Simulation summary

## Y₂W₃O₁₂ (yttrium tungstate) in #32
DFT-r2SCAN results
phononic thermal conductivity κ_ph parallel to the crystallographic a axis at 300 K from the BTE at the r2SCAN level: 1.00 W m⁻¹ K⁻¹
r2SCAN lattice thermal conductivity κ_L in the b direction at 300 K from the phonon Boltzmann equation: 1.06 W m⁻¹ K⁻¹
c-axis κ_lat at 300 K from first-principles Boltzmann transport (r²SCAN): 0.87 W m⁻¹ K⁻¹
κ-weighted median phonon MFP (r2SCAN, BTE, 300 K): 18.3 nm
directionally averaged lattice thermal conductivity κ_l at 300 K for a monoisotopic composition (Peierls–Boltzmann equation, r2SCAN): 0.98 W m⁻¹ K⁻¹
four-phonon contribution to the total scattering rate of heat-carrying phonons at 300 K (BTE, r2SCAN): 34.5 %

## TiAu₈Zn₂ in #12
DFT-r2SCAN results
net magnetization: 0.0 μB per atom

## PbCuF4 in I4/mcm, double counting: following, bands: r2scan, kelvin: 600
r2SCAN+DMFT at 600 K results
magnetic-ion contribution to the states at the poorer edge of the DMFT gap (0 if there is no gap or a wide band sets it): 8 %

## half-Heusler ZrNiSn in F-43m
DFT-r2SCAN results
density-of-states mass of conduction electrons: 1.7 m0
CB effective density of states at 300 K: 5.7e+19 per cm³
CB1–CB2 separation: 1.41 eV
valence-band hole effective mass: 0.89 m0
m*_DOS,h: 3.1 m0
effective density of states in the valence band at 300 K: 1.4e+20 per cm³

## Ca₂Al₂SiO₇ (C2AS) in #4, (101̄) surface plane, O-terminated, with AlO beneath
DFT-r2SCAN results
Δz of surface O (positive away from the slab center): 0.26 angstrom

## Sc₄NiPt₂Zn in #166
DFT-r2SCAN results
number of 3d electrons per zinc atom in filled states: 9.9
occupied Zn 3d band centre relative to E_F: -7.57 eV

## amorphous Ge28Si20Te30Se22
r2SCAN+rVV10 results
remark: a learned potential made the glass
ρ: 4.57 g/cm^3

## AlN (aluminum nitride) in #136, Cr(Al) center
r2SCAN with HSE06 band edges results
PL band width W(300 K) for hole capture by the 0 state: 0.63 eV